Ti4GeSi7 (P-1) was studied in r2SCAN, where its isochoric molar heat capacity at 50 K equals 20 J/(mol K), its isochoric molar heat capacity at 100 K equals 102 J/(mol K), its isochoric molar heat capacity at 200 K equals 215 J/(mol K), its isochoric molar heat capacity at 298 K equals 256 J/(mol K), its isochoric molar heat capacity at 600 K equals 288 J/(mol K) and its isochoric molar heat capacity at 1000 K equals 295 J/(mol K). CsSb2F7 (C2/c) was studied in r2SCAN, where its isochoric molar heat capacity at 50 K equals 81 J/(mol K), its isochoric molar heat capacity at 100 K equals 138 J/(mol K), its isochoric molar heat capacity at 200 K equals 195 J/(mol K), its isochoric molar heat capacity at 298 K equals 220 J/(mol K), its isochoric molar heat capacity at 600 K equals 241 J/(mol K) and its isochoric molar heat capacity at 1000 K equals 246 J/(mol K). Within r²SCAN+U, AgZnCrF6 (silver zinc chromium fluoride) (P-31c) is found to have an isochoric molar heat capacity at 50 K of 47.7 J/(mol K), an isochoric molar heat capacity at 100 K of 99.0 J/(mol K), an isochoric molar heat capacity at 200 K of 162.0 J/(mol K), an isochoric molar heat capacity at 298 K of 189.9 J/(mol K), an isochoric molar heat capacity at 600 K of 215.1 J/(mol K) and an isochoric molar heat capacity at 1000 K of 220.5 J/(mol K). EuSnF7 (europium tin fluoride) (P21) was studied in r2SCAN, where its isochoric molar heat capacity at 50 K equals 46.8 J/(mol K), its isochoric molar heat capacity at 100 K equals 105.3 J/(mol K), its isochoric molar heat capacity at 200 K equals 164.7 J/(mol K), its isochoric molar heat capacity at 298 K equals 190.8 J/(mol K), its isochoric molar heat capacity at 600 K equals 214.2 J/(mol K) and its isochoric molar heat capacity at 1000 K equals 220.5 J/(mol K). Within r²SCAN+U, Sr6CoRu2O12 (strontium cobalt ruthenium oxide) (C2/m) is found to have an isochoric molar heat capacity at 50 K of 86 J/(mol K), an isochoric molar heat capacity at 100 K of 216 J/(mol K), an isochoric molar heat capacity at 200 K of 365 J/(mol K), an isochoric molar heat capacity at 298 K of 433 J/(mol K), an isochoric molar heat capacity at 600 K of 496 J/(mol K) and an isochoric molar heat capacity at 1000 K of 512 J/(mol K). Within r2SCAN, LaPd5 (P6/mmm) is found to have an isochoric molar heat capacity at 50 K of 68.4 J/(mol K), an isochoric molar heat capacity at 100 K of 114.0 J/(mol K), an isochoric molar heat capacity at 200 K of 138.6 J/(mol K), an isochoric molar heat capacity at 298 K of 144.6 J/(mol K), an isochoric molar heat capacity at 600 K of 148.2 J/(mol K) and an isochoric molar heat capacity at 1000 K of 149.4 J/(mol K). Within r2SCAN, SrMgSbF (P4/nmm) is found to have an isochoric molar heat capacity at 50 K of 30.4 J/(mol K), an isochoric molar heat capacity at 100 K of 63.2 J/(mol K), an isochoric molar heat capacity at 200 K of 87.2 J/(mol K), an isochoric molar heat capacity at 298 K of 93.6 J/(mol K), an isochoric molar heat capacity at 600 K of 98.0 J/(mol K) and an isochoric molar heat capacity at 1000 K of 99.2 J/(mol K). Eu2SiO3Cl2 (I4/m) was studied in r2SCAN, where its isochoric molar heat capacity at 50 K equals 51.2 J/(mol K), its isochoric molar heat capacity at 100 K equals 97.6 J/(mol K), its isochoric molar heat capacity at 200 K equals 140.0 J/(mol K), its isochoric molar heat capacity at 298 K equals 160.0 J/(mol K), its isochoric molar heat capacity at 600 K equals 184.8 J/(mol K) and its isochoric molar heat capacity at 1000 K equals 193.6 J/(mol K). V4AlC3 MAX phase was studied in r2SCAN, where its isochoric molar heat capacity at 50 K equals 6.4 J/(mol K), its isochoric molar heat capacity at 100 K equals 42.4 J/(mol K), its isochoric molar heat capacity at 200 K equals 105.6 J/(mol K), its isochoric molar heat capacity at 298 K equals 141.6 J/(mol K), its isochoric molar heat capacity at 600 K equals 180.8 J/(mol K) and its isochoric molar heat capacity at 1000 K equals 192.8 J/(mol K). Within r²SCAN+rVV10, WMo3Te2S6 (P-6m2) is found to have an isochoric molar heat capacity at 50 K of 47 J/(mol K), an isochoric molar heat capacity at 100 K of 126 J/(mol K), an isochoric molar heat capacity at 200 K of 224 J/(mol K), an isochoric molar heat capacity at 298 K of 260 J/(mol K), an isochoric molar heat capacity at 600 K of 289 J/(mol K) and an isochoric molar heat capacity at 1000 K of 295 J/(mol K). KLa2NbO6 (potassium lanthanum niobium oxide) (C2/m) was studied in r2SCAN, where its isochoric molar heat capacity at 50 K equals 39 J/(mol K), its isochoric molar heat capacity at 100 K equals 100 J/(mol K), its isochoric molar heat capacity at 200 K equals 170 J/(mol K), its isochoric molar heat capacity at 298 K equals 204 J/(mol K), its isochoric molar heat capacity at 600 K equals 235 J/(mol K) and its isochoric molar heat capacity at 1000 K equals 244 J/(mol K). Pb3TiO5 (P21) was studied in r2SCAN, where its isochoric molar heat capacity at 50 K equals 63.9 J/(mol K), its isochoric molar heat capacity at 100 K equals 110.7 J/(mol K), its isochoric molar heat capacity at 200 K equals 162.9 J/(mol K), its isochoric molar heat capacity at 298 K equals 187.2 J/(mol K), its isochoric molar heat capacity at 600 K equals 212.4 J/(mol K) and its isochoric molar heat capacity at 1000 K equals 219.6 J/(mol K). Zn2GeTe4 (I-42m) was studied in r²SCAN+rVV10, where its isochoric molar heat capacity at 50 K equals 77.0 J/(mol K), its isochoric molar heat capacity at 100 K equals 130.2 J/(mol K), its isochoric molar heat capacity at 200 K equals 160.3 J/(mol K), its isochoric molar heat capacity at 298 K equals 168.0 J/(mol K), its isochoric molar heat capacity at 600 K equals 172.9 J/(mol K) and its isochoric molar heat capacity at 1000 K equals 174.3 J/(mol K). Within r2SCAN, AgCr4SnSe8 (silver chromium tin selenide) (F-43m) is found to have an isochoric molar heat capacity at 50 K of 108 J/(mol K), an isochoric molar heat capacity at 100 K of 225 J/(mol K), an isochoric molar heat capacity at 200 K of 308 J/(mol K), an isochoric molar heat capacity at 298 K of 329 J/(mol K), an isochoric molar heat capacity at 600 K of 344 J/(mol K) and an isochoric molar heat capacity at 1000 K of 347 J/(mol K). Within r2SCAN, Tl2Au4S3 (Pmmn) is found to have an isochoric molar heat capacity at 50 K of 123.3 J/(mol K), an isochoric molar heat capacity at 100 K of 162.0 J/(mol K), an isochoric molar heat capacity at 200 K of 198.9 J/(mol K), an isochoric molar heat capacity at 298 K of 211.5 J/(mol K), an isochoric molar heat capacity at 600 K of 221.4 J/(mol K) and an isochoric molar heat capacity at 1000 K of 223.2 J/(mol K). Within r2SCAN, CaBi(BO3)2 (R-3) is found to have an isochoric molar heat capacity at 50 K of 30 J/(mol K), an isochoric molar heat capacity at 100 K of 78 J/(mol K), an isochoric molar heat capacity at 200 K of 135 J/(mol K), an isochoric molar heat capacity at 298 K of 168 J/(mol K), an isochoric molar heat capacity at 600 K of 216 J/(mol K) and an isochoric molar heat capacity at 1000 K of 235 J/(mol K). Within r2SCAN, LaRh(BO3)2 (R-3) is found to have an isochoric molar heat capacity at 50 K of 27 J/(mol K), an isochoric molar heat capacity at 100 K of 67 J/(mol K), an isochoric molar heat capacity at 200 K of 123 J/(mol K), an isochoric molar heat capacity at 298 K of 158 J/(mol K), an isochoric molar heat capacity at 600 K of 212 J/(mol K) and an isochoric molar heat capacity at 1000 K of 234 J/(mol K). Within r2SCAN, Ti10Ga6N (P-31m) is found to have an isochoric molar heat capacity at 50 K of 71 J/(mol K), an isochoric molar heat capacity at 100 K of 214 J/(mol K), an isochoric molar heat capacity at 200 K of 343 J/(mol K), an isochoric molar heat capacity at 298 K of 382 J/(mol K), an isochoric molar heat capacity at 600 K of 413 J/(mol K) and an isochoric molar heat capacity at 1000 K of 420 J/(mol K). FeB-type hafnium monosilicide (HfSi) was studied in r2SCAN, where its isochoric molar heat capacity at 50 K equals 10.0 J/(mol K), its isochoric molar heat capacity at 100 K equals 23.6 J/(mol K), its isochoric molar heat capacity at 200 K equals 38.4 J/(mol K), its isochoric molar heat capacity at 298 K equals 44.0 J/(mol K), its isochoric molar heat capacity at 600 K equals 48.2 J/(mol K) and its isochoric molar heat capacity at 1000 K equals 49.2 J/(mol K). Within r2SCAN, Zr2Ru3Sb2 (R3m) is found to have an isochoric molar heat capacity at 50 K of 38.5 J/(mol K), an isochoric molar heat capacity at 100 K of 107.8 J/(mol K), an isochoric molar heat capacity at 200 K of 153.3 J/(mol K), an isochoric molar heat capacity at 298 K of 164.5 J/(mol K), an isochoric molar heat capacity at 600 K of 172.2 J/(mol K) and an isochoric molar heat capacity at 1000 K of 173.6 J/(mol K). Ba2FeO4 (barium iron oxide) (P21/c) was studied in r²SCAN+U, where its isochoric molar heat capacity at 50 K equals 43.4 J/(mol K), its isochoric molar heat capacity at 100 K equals 86.8 J/(mol K), its isochoric molar heat capacity at 200 K equals 127.4 J/(mol K), its isochoric molar heat capacity at 298 K equals 146.3 J/(mol K), its isochoric molar heat capacity at 600 K equals 165.9 J/(mol K) and its isochoric molar heat capacity at 1000 K equals 171.5 J/(mol K). Within r2SCAN, rhombohedral perovskite LaCuO3 is found to have an isochoric molar heat capacity at 50 K of 17.0 J/(mol K), an isochoric molar heat capacity at 100 K of 45.5 J/(mol K), an isochoric molar heat capacity at 200 K of 84.5 J/(mol K), an isochoric molar heat capacity at 298 K of 102.5 J/(mol K), an isochoric molar heat capacity at 600 K of 118.5 J/(mol K) and an isochoric molar heat capacity at 1000 K of 122.5 J/(mol K). In the lab, Bi4Ta2O11 (phase not stated) shows a heat capacity of 363.2 J/(mol K) (298.15 K). Bi4Ta2O11 (P-1) was studied in r2SCAN, where its isochoric molar heat capacity at 50 K equals 92 J/(mol K), its isochoric molar heat capacity at 100 K equals 182 J/(mol K), its isochoric molar heat capacity at 200 K equals 294 J/(mol K), its isochoric molar heat capacity at 298 K equals 347 J/(mol K), its isochoric molar heat capacity at 600 K equals 400 J/(mol K) and its isochoric molar heat capacity at 1000 K equals 415 J/(mol K). Y2PtN2 (yttrium platinum nitride) (I4/mmm) was studied in r2SCAN, where its isochoric molar heat capacity at 50 K equals 24.5 J/(mol K), its isochoric molar heat capacity at 100 K equals 54.5 J/(mol K), its isochoric molar heat capacity at 200 K equals 88.5 J/(mol K), its isochoric molar heat capacity at 298 K equals 104.0 J/(mol K), its isochoric molar heat capacity at 600 K equals 118.5 J/(mol K) and its isochoric molar heat capacity at 1000 K equals 122.5 J/(mol K). Within r²SCAN+U, Co3B7O13I (R3c) is found to have an isochoric molar heat capacity at 50 K of 38 J/(mol K), an isochoric molar heat capacity at 100 K of 108 J/(mol K), an isochoric molar heat capacity at 200 K of 228 J/(mol K), an isochoric molar heat capacity at 298 K of 326 J/(mol K), an isochoric molar heat capacity at 600 K of 487 J/(mol K) and an isochoric molar heat capacity at 1000 K of 552 J/(mol K). Within r²SCAN+rVV10, C4H13NO6P2Zn (P-1) is found to have an isochoric molar heat capacity at 50 K of 54 J/(mol K), an isochoric molar heat capacity at 100 K of 119 J/(mol K), an isochoric molar heat capacity at 200 K of 211 J/(mol K), an isochoric molar heat capacity at 298 K of 278 J/(mol K), an isochoric molar heat capacity at 600 K of 424 J/(mol K) and an isochoric molar heat capacity at 1000 K of 526 J/(mol K). Within r²SCAN+rVV10, BaTe2F10 (C2/c) is found to have an isochoric molar heat capacity at 50 K of 79 J/(mol K), an isochoric molar heat capacity at 100 K of 153 J/(mol K), an isochoric molar heat capacity at 200 K of 239 J/(mol K), an isochoric molar heat capacity at 298 K of 277 J/(mol K), an isochoric molar heat capacity at 600 K of 311 J/(mol K) and an isochoric molar heat capacity at 1000 K of 318 J/(mol K). CaGd2O4 (calcium gadolinium oxide) (Pnma) was studied in r2SCAN, where its isochoric molar heat capacity at 50 K equals 29.4 J/(mol K), its isochoric molar heat capacity at 100 K equals 72.8 J/(mol K), its isochoric molar heat capacity at 200 K equals 125.3 J/(mol K), its isochoric molar heat capacity at 298 K equals 147.7 J/(mol K), its isochoric molar heat capacity at 600 K equals 167.3 J/(mol K) and its isochoric molar heat capacity at 1000 K equals 171.5 J/(mol K). FeAsP (P21/c) was studied in r2SCAN, where its isochoric molar heat capacity at 50 K equals 5.7 J/(mol K), its isochoric molar heat capacity at 100 K equals 25.8 J/(mol K), its isochoric molar heat capacity at 200 K equals 53.4 J/(mol K), its isochoric molar heat capacity at 298 K equals 63.6 J/(mol K), its isochoric molar heat capacity at 600 K equals 71.7 J/(mol K) and its isochoric molar heat capacity at 1000 K equals 73.8 J/(mol K). Within r2SCAN, CaCd2As2 (P-3m1) is found to have an isochoric molar heat capacity at 50 K of 52.0 J/(mol K), an isochoric molar heat capacity at 100 K of 94.0 J/(mol K), an isochoric molar heat capacity at 200 K of 115.5 J/(mol K), an isochoric molar heat capacity at 298 K of 120.5 J/(mol K), an isochoric molar heat capacity at 600 K of 123.5 J/(mol K) and an isochoric molar heat capacity at 1000 K of 124.5 J/(mol K). Y3O2F5 (Pnma) was studied in r2SCAN, where its isochoric molar heat capacity at 50 K equals 30 J/(mol K), its isochoric molar heat capacity at 100 K equals 93 J/(mol K), its isochoric molar heat capacity at 200 K equals 175 J/(mol K), its isochoric molar heat capacity at 298 K equals 209 J/(mol K), its isochoric molar heat capacity at 600 K equals 238 J/(mol K) and its isochoric molar heat capacity at 1000 K equals 245 J/(mol K). Within r2SCAN, YSnF7 (yttrium tin fluoride) (P21/c) is found to have an isochoric molar heat capacity at 50 K of 37.8 J/(mol K), an isochoric molar heat capacity at 100 K of 96.3 J/(mol K), an isochoric molar heat capacity at 200 K of 160.2 J/(mol K), an isochoric molar heat capacity at 298 K of 188.1 J/(mol K), an isochoric molar heat capacity at 600 K of 213.3 J/(mol K) and an isochoric molar heat capacity at 1000 K of 220.5 J/(mol K).